MgCd<sub>4</sub>Se<sub>3</sub>Te<sub>2</sub> [R3m]; DFT (r2SCAN); formation energy per atom: -0.8 eV atom⁻¹
YMnSi<sub>2</sub> [P2<sub>1</sub>/m]; DFT (r2SCAN); formation energy per atom: -0.6 eV atom⁻¹
LiEuO<sub>2</sub> [Pnma]; DFT (r2SCAN); formation energy per atom: -2.7 eV atom⁻¹
Al<sub>7</sub>NP<sub>3</sub>As<sub>3</sub> [R3m]; DFT (r2SCAN); formation energy per atom: -0.6 eV atom⁻¹
Ca<sub>2</sub>Sc<sub>2</sub>O<sub>5</sub> [Pnma]; hybrid DFT (HSE06); formation energy per atom: -3.3 eV atom⁻¹
Mg<sub>3</sub>VO<sub>4</sub> [I4/mmm]; r2SCAN+U; formation energy per atom: -2.8 eV atom⁻¹
Cu<sub>3</sub>Ni<sub>2</sub>TaO<sub>6</sub> [C2/m]; r2SCAN+U; formation energy per atom: -1.5 eV atom⁻¹
Ca<sub>4</sub>Rh<sub>2</sub>Ag [I4/mmm]; DFT (r2SCAN); formation energy per atom: -0.3 eV atom⁻¹
ZrMnGa<sub>5</sub> [P4/mmm]; DFT (r2SCAN); formation energy per atom: -0.3 eV atom⁻¹
Zr<sub>3</sub>InN [Pm-3m]; DFT-LDA (remark: doubtful: it includes the strain energy of another functional's geometry); formation energy per atom: -1.1 eV atom⁻¹
Rb<sub>2</sub>AgAuCl<sub>5</sub>F [Fmm2]; PBEsol+D3; formation energy per atom: -1.3 eV atom⁻¹
Ba<sub>6</sub>PuO<sub>8</sub> [Fm-3m]; DFT (r2SCAN); formation energy per atom: -2.9 eV atom⁻¹
NbNiGe<sub>2</sub> [P4/nmm]; DFT (r2SCAN); formation energy per atom: -0.4 eV atom⁻¹
Cu<sub>2</sub>HgGeSe<sub>2</sub>S<sub>2</sub> [C2]; DFT (r2SCAN); formation energy per atom: -0.3 eV atom⁻¹
Zr<sub>2</sub>Se<sub>3</sub> [Fddd]; r2SCAN+rVV10; formation energy per atom: -1.6 eV atom⁻¹
Mg<sub>2</sub>Hg<sub>3</sub>SeTe<sub>4</sub> [Immm]; DFT (r2SCAN); formation energy per atom: -0.4 eV atom⁻¹
ZrTi<sub>2</sub>PdO [I4/mcm]; DFT (r2SCAN); formation energy per atom: -1.4 eV atom⁻¹
Mg<sub>3</sub>Pd<sub>2</sub>Pt<sub>2</sub> [C2/m]; DFT (r2SCAN); formation energy per atom: -0.7 eV atom⁻¹
BaYAlO<sub>4</sub> [Imma]; hybrid DFT (HSE06); formation energy per atom: -3.0 eV atom⁻¹
C<sub>16</sub>H<sub>13</sub>ClO<sub>2</sub>S [P-1]; r2SCAN+rVV10; formation energy per atom: -0.1 eV atom⁻¹
Ti<sub>2</sub>Nb<sub>2</sub>VN<sub>5</sub> [P3m1]; rSCAN (remark: doubtful: it includes the strain energy of another functional's geometry); formation energy per atom: -1.5 eV atom⁻¹
full-Heusler Ru<sub>2</sub>TiGe; PET-OMat (a learned potential that was trained on PBE), at its own relaxed structure and not DFT's; formation energy per atom: -0.7 eV atom⁻¹
Y<sub>2</sub>Pd<sub>2</sub>Al [Immm]; DFT (r2SCAN); formation energy per atom: -0.9 eV atom⁻¹
Ir<sub>4</sub>Se<sub>3</sub>SF<sub>4</sub> [R3m]; r2SCAN+D3(BJ); formation energy per atom: -0.9 eV atom⁻¹